Simulation summary

indium monobismuthide (P6_3/mmc) was studied in PBE (remark: doubtful), where its avg. Fermi velocity v_F equals 8.177 10⁵ m/s.

B2 IrAl (Pm-3m) (at 5 GPa) was studied in LDA, where its avg. Fermi velocity v_F equals 4.652 10⁵ m/s.

Within PBEsol, Lu (P63/mmc) is found to have an avg. Fermi velocity v_F of 3.168 10⁵ m/s, a direction-averaged Drude plasma frequency of 4.405 eV, an intraband plasma frequency ω_p (E ∥ ab) of 3.735 eV, an intraband plasma energy for polarisation parallel to the c axis of 5.505 eV, an orientationally averaged ρλ figure of merit of 9.383 10⁻¹⁶ Ω m² and a product of resistivity and electron mean free path in the ab plane of 13.43 10⁻¹⁶ Ω m².

Within rVV10, AuCu2In (P3m1) (on the lattice of AuAg2In) (remark: doubtful) is found to have an avg. Fermi velocity v_F of 9.036 10⁵ m/s.

LaIn3 (Pm-3m) ([110] axis strained uniaxially by +4.5%) was studied in PBE+D3(BJ) (remark: doubtful), where its avg. Fermi velocity v_F equals 5.713 10⁵ m/s and its total energy per atom referenced to zero strain equals 12.53 meV atom⁻¹.

Within BLYP, Nb2CuAl (Pmmm) ((001) biaxial strain, ε = -0.5%) (remark: doubtful) is found to have an avg. Fermi velocity v_F of 3.488 10⁵ m/s.

Within optB88-vdW, CsCl-type MgSc (remark: doubtful) is found to have an avg. Fermi velocity v_F of 3.071 10⁵ m/s.

AuAg2Sb (P3m1) was studied in PBE (remark: doubtful), where its avg. Fermi velocity v_F equals 10.73 10⁵ m/s.

VFe2In (Fm-3m) (lattice fixed to that of VFe2Al) was studied in PBEsol, where its avg. Fermi velocity v_F equals 1.821 10⁵ m/s and its maximum local spin moment equals 0.000 μ_B.

LaTe (P63/mmc) was studied in r2SCAN (remark: doubtful), where its avg. Fermi velocity v_F equals 3.923 10⁵ m/s.

Within r2SCAN, TaCo2Ag (P4/mmm) is found to have an avg. Fermi velocity v_F of 4.180 10⁵ m/s.

Within PBE, TaMo3 (P4/mmm) is found to have an avg. Fermi velocity v_F of 6.567 10⁵ m/s.

L12 PdCu3 (+1.6% biaxial strain in (001), no Poisson relaxation) was studied in PBEsol (remark: doubtful), where its avg. Fermi velocity v_F equals 6.835 10⁵ m/s.

Within PBEsol, CuAl (R-3m) (remark: doubtful) is found to have an avg. Fermi velocity v_F of 7.724 10⁵ m/s.

Within PBEsol, AlAg (P3m1) (lattice fixed to that of AlCu) (remark: doubtful) is found to have an avg. Fermi velocity v_F of 7.413 10⁵ m/s.

ZnGa2 (Fm-3m) was studied in PBE (remark: doubtful), where its avg. Fermi velocity v_F equals 13.23 10⁵ m/s.

Within WC, ZnSe (Fm-3m) is found to have an avg. Fermi velocity v_F of 5.026 10⁵ m/s.

D022 VAl3 (I4/mmm) (-2.4% uniaxial strain along [110]) was studied in PBE, where its avg. Fermi velocity v_F equals 2.180 10⁵ m/s, its total energy per atom referenced to zero strain equals 8.110 meV atom⁻¹ and its uniaxial stress σ (positive in tension) equals -7.643 GPa.

Experimentally, Mg (P63/mmc) at ambient pressure has a C11 of 59.3 GPa (single crystal) and a C13 of 21.4 GPa (single crystal, 298 K, adiabatic, ultrasonic pulse). Experimentally, Mg (hcp, P63/mmc) at ambient pressure has a shear modulus of 16.6 GPa and a C12 of 26.2 GPa (single crystal, 298 K). Experimentally, Mg (hexagonal, P63/mmc) at ambient pressure has a Young's modulus of 45 GPa. Within PBEsol, alpha-elemental magnesium (at 2 GPa) is found to have an avg. Fermi velocity v_F of 10.29 10⁵ m/s, a Voigt–Reuss–Hill shear modulus of 23.24 GPa, an E_VRH of 59.63 GPa, a C11 of 78.57 GPa, a C12 of 34.82 GPa and a C13 of 25.51 GPa.

omega-titanium was studied in PBE, where its avg. Fermi velocity v_F equals 2.347 10⁵ m/s.

B2 CoAl (Pm-3m) (-1% uniaxial strain along [001]) was studied in optB88-vdW (remark: doubtful), where its avg. Fermi velocity v_F equals 2.858 10⁵ m/s.

CsCl-type MgPd (Pm-3m) was studied in WC (remark: doubtful), where its avg. Fermi velocity v_F equals 7.906 10⁵ m/s.

hcp elemental cadmium was studied in PBEsol (remark: doubtful), where its avg. Fermi velocity v_F equals 13.41 10⁵ m/s.

Within PBE+SOC, TlBi2 (P6/mmm) (remark: doubtful) is found to have an avg. Fermi velocity v_F of 9.169 10⁵ m/s.

CuAgO (F-43m) was studied in AM05, where its avg. Fermi velocity v_F equals 1.267 10⁵ m/s.

Within LDA, Ru3Ag (P4/mmm) (remark: doubtful) is found to have an avg. Fermi velocity v_F of 3.803 10⁵ m/s.

Ag3Sb (P-3m1) was studied in optB86b-vdW (remark: doubtful), where its avg. Fermi velocity v_F equals 11.16 10⁵ m/s.

Within PBEsol, LiAg (Pm-3m) (lattice fixed to that of ScAg) (remark: doubtful) is found to have an avg. Fermi velocity v_F of 9.003 10⁵ m/s.